DFT results

formula & symmetry & case & theory & tensile surface stress averaged over directions [N/m] \\
\hline
TaPd & P4/nmm & (100) surface, ending in TaPd over TaPd & r²SCAN & 2.4 \\
Ga2NiCa & Cmcm & (010) surface plane, outermost layer Ca, subsurface 2 Ga & r²SCAN & 0.1 \\
Ta2Hf2C3 & C2/m & (100) surface plane, outermost layer a half layer of C, subsurface HfTa & r²SCAN & 2.4 \\
SrMo2P3O12 & R-3c & (01-12) surface plane, outermost layer a half layer of Sr, subsurface O & r²SCAN & 0.1 \\